| compound | space group | functional | Y 4d PDOS at E$_{F}$ (states/eV/Y atom) | Co 3d PDOS at E$_{F}$ (states/eV/Co atom) | Ni 3d PDOS at E$_{F}$ (states/eV/Ni atom) | Si 3p PDOS at E$_{F}$ (states/eV/Si atom) |
|---|---|---|---|---|---|---|
| Y$_{2}$CoNi$_{3}$Si$_{4}$ (yttrium cobalt nickel silicide) | P$\bar{4}$m2 | r2SCAN | 0.57 | 0.68 | 0.35 | 0.27 |